Simulation summary

Within PET-OMat-S (machine-learned potential), Ruddlesden-Popper Ba2SnO4 (uniaxial [001] strain of +1.6%) is found to have a total energy per atom referenced to zero strain of 1.811 meV atom⁻¹ and a σ (uniaxial, tension positive) of 2.063 GPa.

Within DFT (PBEsol), AlBNAs (space group R3m) ((0001)-plane biaxial strain: -3%, cell clamped out of plane) is found to have a total energy per atom referenced to zero strain of 30.58 meV atom⁻¹ and a mean in-plane stress σ∥ (positive = tensile) of -13.61 GPa.

Al2PSb (space group P-4m2) (uniaxial [110] strain of -1.2%) was studied in DFT (PBEsol), where its total energy per atom referenced to zero strain equals 0.735 meV atom⁻¹ and its σ (uniaxial, tension positive) equals -0.769 GPa.

Within SCAN, HfSiC2 (space group R3m) (+2.4% biaxial strain in the (0001) plane) is found to have a total energy per atom referenced to zero strain of 15.34 meV atom⁻¹ and a mean in-plane stress σ∥ (positive = tensile) of 7.578 GPa.

rock salt HfC ((110)-plane biaxial strain: +1%, cell clamped out of plane) was studied in PET-OMat-S (machine-learned potential), where its total energy per atom referenced to zero strain equals 4.339 meV atom⁻¹ and its mean in-plane stress σ∥ (positive = tensile) equals 5.495 GPa.

An isolated sheet of GeSSe (in-plane εxx = εyy = +1.6%) was studied in DFT (PBE), where its total energy per atom referenced to zero strain equals 5.710 meV atom⁻¹ and its mean in-plane 2D stress (positive = tensile) equals 1.510 N/m.

GaAlAs2 (space group P3m1) (uniaxial [0001] strain of +1.2%) was studied in revTPSS, where its total energy per atom referenced to zero strain equals 1.385 meV atom⁻¹ and its σ (uniaxial, tension positive) equals 1.644 GPa.

Within GFN1-xTB (tight binding), Sn2GeSi (space group P-4m2) (uniaxial [001] strain of +3%, laterally clamped) is found to have a total energy per atom referenced to zero strain of 6.464 meV atom⁻¹ and a σ (uniaxial, tension positive) of 2.425 GPa.

Cd2STe (space group P-4m2) (under biaxial strain of +0.75% in the (001) plane) was studied in PET-OMat-S (machine-learned potential), where its total energy per atom referenced to zero strain equals 0.491 meV atom⁻¹ and its mean in-plane stress σ∥ (positive = tensile) equals 0.338 GPa.

Within PET-MAD-S 1.6 (machine-learned potential), SnSiO4 (space group Pmn21) (under biaxial strain of +0.75% in the (100) plane) is found to have a total energy per atom referenced to zero strain of 1.528 meV atom⁻¹ and a mean in-plane stress σ∥ (positive = tensile) of 3.199 GPa.

w-BN (space group P63mc) (+0.75% shear strain between [11-20] and [0001]) was studied in PET-OMAD-S (machine-learned potential), where its total energy per atom referenced to zero strain equals 0.311 meV atom⁻¹ and its shear stress component equals 2.308 GPa.

Within SevenNet-l3i5 (machine-learned potential), Cs2TeI6 (space group Fm-3m) (under biaxial strain of +1.6% in the (001) plane) is found to have a total energy per atom referenced to zero strain of 0.738 meV atom⁻¹ and a mean in-plane stress σ∥ (positive = tensile) of 0.143 GPa.

HfZrO4 (space group P-4m2) (uniaxial [001] strain of +2.4%) was studied in DFT (PBEsol), where its total energy per atom referenced to zero strain equals 5.262 meV atom⁻¹ and its σ (uniaxial, tension positive) equals 6.562 GPa.

delafossite CuGaO2 (under biaxial strain of +1.2% in the (0001) plane) was studied in DFT (PBEsol), where its total energy per atom referenced to zero strain equals 2.447 meV atom⁻¹ and its mean in-plane stress σ∥ (positive = tensile) equals 3.238 GPa.

Within DFT-LDA, B2NP (space group P-4m2) (uniaxial [001] strain of +1%, laterally clamped) is found to have a total energy per atom referenced to zero strain of 1.393 meV atom⁻¹ and a σ (uniaxial, tension positive) of 5.157 GPa.

Within DFT (PBEsol), zinc-blende ZnS (space group F-43m) (+2.4% biaxial strain in the (001) plane, other dimensions held) is found to have a total energy per atom referenced to zero strain of 9.196 meV atom⁻¹.